Computed values

TaAu<sub>3</sub>Se<sub>4</sub> in P-43m, no. 215 by r2SCAN+rVV10 -> rigidity modulus 16 GPa, elastic modulus 43 GPa
Hf<sub>2</sub>AgTeO<sub>8</sub> in Cmmm, no. 65 by DFT (r2SCAN) -> volume per atom 12.3 Å³/atom
Pd5HgP in P4/mmm by DFT (r2SCAN) -> formation energy per atom -0.41 eV atom⁻¹
crystalline NbN on amorphous Al2O3 with 2 O/nm² between them by r2SCAN with HSE06 band edges (remark: a learned potential made the glass; doubtful) -> hole injection barrier 3.666 eV
Bi<sub>6</sub>LaCa in P4/mmm, no. 123 by r2SCAN+rVV10 -> Re(ε) at 633 nm -19, Im(ε) at 633 nm 23
CrInSe<sub>3</sub> in Cmc2<sub>1</sub>, no. 36 by r2SCAN+rVV10 -> Pugh's ratio B/G 2.07, speed of longitudinal sound waves 3.41 km s⁻¹, shear wave velocity 1.85 km s⁻¹, Debye-averaged speed of sound 2.06 km s⁻¹, Debye temp. 213 K, theoretical minimum κ<sub>L</sub> 0.48 W m-1 K-1
AuBO<sub>3</sub> in P2<sub>1</sub>/c, no. 14 by r2SCAN+rVV10 -> C11 60.2 GPa, C12 44.1 GPa, C13 55.4 GPa, C22 343 GPa, C23 123 GPa, C33 173 GPa
Rb2PaF6 in P42/mnm by r2SCAN shifted to the HSE06 gap -> long-wavelength limit of the optical refractive index n<sub>∞</sub> 1.40, ε<sub>inf</sub> 1.96, real part of the complex refractive index at 589 nm 1.41, birefringence in the long-wavelength limit 0.013, birefringence (λ = 589 nm) 0.013, Abbe number 65
Rh<sub>9</sub>CrTi<sub>2</sub> in P4/mmm, no. 123 by DFT (r2SCAN) -> shortest Cr–Rh bond length 2.67 angstrom, d<sub>NN</sub>(Rh–Rh) 2.67 angstrom, shortest Ti–Rh bond length 2.69 angstrom
BaTi6O13 in P-1 by DFT (r2SCAN) -> C24 -10.1 GPa, C25 -3.1 GPa, C26 -7.5 GPa, C34 4.6 GPa, C35 -6.6 GPa, C36 1.6 GPa
La5Sn2As in I4/mcm by DFT (r2SCAN) -> magnetization M 0.38 μ_B/atom
ZnYTlSe<sub>3</sub> in Cmcm, no. 63 by r2SCAN+rVV10 shifted to the HSE06 gap -> long-wavelength limit of the optical refractive index n<sub>∞</sub> 2.66, ε<sub>inf</sub> 7.06, real part of the complex refractive index at 589 nm 2.88, birefringence in the long-wavelength limit 0.044, birefringence (λ = 589 nm) 0.050, Abbe number 9.0
SnPbCa<sub>2</sub>Te<sub>4</sub> in P4/mmm, no. 123 by r2SCAN+rVV10 -> magnetization M 0.00 μ_B/atom
Ca3Pd8Bi in R3m by DFT (r2SCAN) -> d<sub>NN</sub>(Pd–Pd) 2.69 angstrom, shortest Pd–Bi bond length 2.96 angstrom, shortest Ca–Pd bond length 3.07 angstrom
Ag<sub>4</sub>Ca<sub>2</sub>Ba in Immm, no. 71 by DFT (r2SCAN) -> C44 20.1 GPa, C55 15.7 GPa, C66 21.3 GPa
Ta<sub>2</sub>Cu<sub>3</sub>Tl<sub>3</sub>S<sub>8</sub> in C2, no. 5, point defect H<sub>i</sub>, at the chemical potential limit most favorable to the defect by r2SCAN+rVV10 with HSE06 band edges -> defect formation energy at the valence band maximum (q = +1) 0.34 eV, defect formation energy at the valence band maximum (q = -1) 3.38 eV
BeCu<sub>2</sub>SiSe<sub>4</sub> in I-42m, no. 121, point defect Al<sub>Be</sub> by DD-RSH-CAM (remark: further charges may be stable) -> trap level E<sub>t</sub> − E<sub>v</sub> (1−/1+) 2.01 eV, trap depth E<sub>c</sub> − E<sub>t</sub> (1−/1+) 0.09 eV
Cs3LiTi7O16 in P1, Ti on Li's site by r2SCAN with HSE06 band edges (remark: further charges may be stable) -> spectral width of the emission at T = 300 K (h⁺ capture, initial q = +2) 0.68 eV
pyroxene-type GaBiO<sub>3</sub>, T/K = 300 by DFT (r2SCAN) -> median group velocity of heat-carrying phonons along the direction of highest thermal conductivity 1.7 km s⁻¹, median τ of heat-carrying phonons along the κ<sub>max</sub> direction 7.2 ps
Al<sub>2</sub>Cu<sub>2</sub>PdIrZr<sub>2</sub> in P-4m2, no. 115 by DFT (r2SCAN) -> ε<sub>2</sub>^inter(0.5 eV) 14, ε<sub>2</sub>^inter(0.75 eV) 13, ε<sub>2</sub>^inter(1 eV) 29, ε<sub>2</sub>^inter(1.25 eV) 38, ε<sub>2</sub>^inter(1.5 eV) 22, ε<sub>2</sub>^inter(2 eV) 12
Pd<sub>3</sub>SrB in Imma, no. 74, constrained to the SrNi<sub>3</sub>B lattice by GAM -> electronic density of states near the Fermi level (within about 0.2 eV) 0.292 states/eV per atom
Ti<sub>3</sub>BBi in Cmcm, no. 63 by DFT (r2SCAN) -> σ<sub>abs</sub>/V for a small spherical nanoparticle in water at λ = 400–700 nm 14 μm²/μm³, σ<sub>abs</sub>/V for a small spherical nanoparticle in water at λ = 700–1350 nm 5.4 μm²/μm³
GeSi<sub>11</sub>C<sub>12</sub> in P31m, no. 157, point defect B<sub>C</sub> by the study of a defect in DD-RSH-CAM (with r2SCAN+rVV10's lattice and size correction) -> depth of the defect donor level below the conduction band edge (DD-RSH-CAM functional) 3.00 eV, DD-RSH-CAM acceptor transition level of the defect relative to the valence band maximum 0.69 eV, DD-RSH-CAM energy separation between the deepest defect level and the nearer of the VBM and CBM 0.69 eV
Ag<sub>4</sub>Pd<sub>3</sub>Sr<sub>2</sub> in Fmmm, no. 69 by hybrid DFT (HSE06) -> formation energy per atom -0.43 eV atom⁻¹